Simulation summary

MnV2Br6 (C2/m, monoclinic)
functional: r²SCAN+U+rVV10
electron effective mass m* (in-plane): 1.4 m₀
density-of-states mass of conduction electrons: 3.6 m₀
conduction-band effective DOS at 300 K: 1.7e+20 per cm³
energy of the next same-spin conduction band above the lowest conduction band: 0.10 eV
hole mass: 7.0 m₀
in-plane hole effective mass m*_h,∥: 5.8 m₀